First-principles data

Formula, Space group, Method, Remark, Result
C28H12F4N4O2S2, P-1, r2SCAN+D3(BJ)-ATM, -, unit cell volume 575.7 Å³; number of formula units Z 1
WSnSe3Te, P3m1, rVV10, -, unit cell volume 300.7 Å³; number of formula units Z 2
L21 AlHfNi2, -, PBE0, -, unit cell volume 221.8 Å³; number of formula units Z 4
CrGe, P2_13, DFT (LDA), -, unit cell volume (8 atoms) 100.4 Å³; volume per atom 12.56 Å³
In7Pb2, P-31m, HSE12s+SOC, -, unit cell volume 250.3 Å³; number of atoms in the cell 9
Re2AuCuO8, I-4, SevenNet-l3i5 (machine-learned potential), -, unit cell volume 334.6 Å³; number of formula units Z 2
La7B, Pmm2, DFT-r2SCAN, -, unit cell volume (48 atoms) 1670 Å³
TlCsHBr, P4mm, DFT (LDA), -, unit cell volume (4 atoms) 131.0 Å³; volume per atom 32.75 Å³
IrCu, P4/mmm, DFT (LDA), -, unit cell volume 25.14 Å³; number of formula units Z 1
ZrY2CaO6, R3, DFT-HSE06, -, unit cell volume (hexagonal axes) 420.7 Å³; number of formula units Z 3
Co3O4, I-4, r2SCAN+U, -, unit cell volume (Z = 2) 184.2 Å³
SnPtIrSiSb, Pnma, r2SCAN+rVV10, -, unit cell volume (20 atoms) 387.6 Å³
In2Pd13, P-1, DFT-r2SCAN, -, unit cell volume 232.3 Å³; number of atoms in the cell 15
SnSi2CGe2, P3m1, DFT-PBE, -, unit cell volume 241.9 Å³; number of atoms in the cell 12
C28H32ZnO9, C2, rVV10, doubtful: the cell isn't fully relaxed, unit cell volume 1252 Å³; number of atoms in the cell 140
Al2RhIr, Fm-3m, r2SCAN+rVV10, -, unit cell volume (Z = 4) 211.6 Å³; volume per atom 13.23 Å³